DFT results

We ran MACE-MPA-0 (machine-learned potential) on CaZrO3 (space group Cmcm) and found that its formation energy per atom is -3.35 eV/atom. Experimentally, CaZrO3 (Pnma) has a formation enthalpy of -1766.9 kJ/mol (298 K).
When AgRhS2 (space group P63/mmc) is calculated with r2SCAN+rVV10, the formation energy per atom is -0.45 eV/atom.
We ran HSE on sodium yttrium carbonate (space group Pmc21) and found that its formation energy per atom is -2.19 eV/atom.
When cobalt mercury selenocyanate (space group I-4) is calculated with r²SCAN, the formation energy per atom is 0.24 eV/atom.
We ran r²SCAN on Ti2MnIr2AuGa2 (space group Pmm2) and found that its formation energy per atom is -0.58 eV/atom.
When YCrMoN4 (space group Pc) is calculated with r²SCAN, the formation energy per atom is -0.93 eV/atom.
We ran r2SCAN+rVV10 on KScSe4 (space group P4/nbm) and found that its formation energy per atom is -1.23 eV/atom.
We ran r²SCAN on Li5Be2B2 (space group P-3m1) and found that its formation energy per atom is 0.14 eV/atom.